DFT results

cavoite (CaV3O7), temperature: 300 by Boltzmann equation in the hybrid HSE06 (remark: without scattering by spins) => κ_l,avg (HSE06, T = 300 K) 4.98 W/m-K, HSE06 Boltzmann-transport lattice thermal conductivity κ_l along the poorest-conducting direction at 300 K 2.01 W/m-K, κ_L anisotropy (max/min) at 300 K from the HSE06 phonon BTE 3.28